Simulation summary

At the r2SCAN level, K2CoSe2 (Ibam, #72) shows a mean Co spin magnetic moment including the spin polarization it induces of 2.79 Bohr magnetons.
According to r2SCAN, CaMg14MnO16 (Pmmm, #47) has a mean Mn spin magnetic moment including the spin polarization it induces of 4.95 Bohr magnetons.
According to r²SCAN+U, EuSn (Cmcm, #63) has a mean Eu spin magnetic moment including the spin polarization it induces of 7.15 Bohr magnetons.
At the r2SCAN level, KGd2AgS4 (Cmcm) shows a mean Gd spin magnetic moment including the spin polarization it induces of 7 Bohr magnetons.
At the r²SCAN+rVV10 level, RbGdBeS3 (Cmcm, #63) shows a mean Gd spin magnetic moment including the spin polarization it induces of 7 Bohr magnetons.
At the r2SCAN level, KGdFeO3 (Cmcm, #63) shows a mean Gd spin magnetic moment including the spin polarization it induces of 6.96 Bohr magnetons and a mean Fe spin magnetic moment including the spin polarization it induces of 3.96 Bohr magnetons.
According to r2SCAN, SrCoSi2 (R-3m, #166) has a mean Co spin magnetic moment including the spin polarization it induces of 0.87 Bohr magnetons.
According to r2SCAN, Na3Cr2H9 (P-3m1, #164) has a mean Cr spin magnetic moment including the spin polarization it induces of 2.94 Bohr magnetons.
According to r²SCAN+U, CaMnSiO4 (Cmcm, #63) has a mean Mn spin magnetic moment including the spin polarization it induces of 5 Bohr magnetons.
At the r2SCAN level, NiMn3Cr8S16 (R3m) shows a mean Ni spin magnetic moment including the spin polarization it induces of 2 Bohr magnetons.
According to r2SCAN, Ba2IrO6 (P63mc, #186) has a mean Ir spin magnetic moment including the spin polarization it induces of 0.98 Bohr magnetons.
At the r2SCAN level, K2NiCr2Se6 (C2/m, #12) shows a mean Cr spin magnetic moment including the spin polarization it induces of 3 Bohr magnetons.
According to r²SCAN+U+rVV10, KScVCl6 (P-31c) has a mean V spin magnetic moment including the spin polarization it induces of 3 Bohr magnetons.
According to r2SCAN, SrAg2GaF8 (P2/m, #10) has a mean Ag spin magnetic moment including the spin polarization it induces of 0.50 Bohr magnetons.
According to r2SCAN, K3PtO2 (Pnnm, #58) has a mean Pt spin magnetic moment including the spin polarization it induces of 1 Bohr magnetons.
According to r²SCAN+U, NaMgVCl6 (P-31c, #163) has a mean V spin magnetic moment including the spin polarization it induces of 2 Bohr magnetons.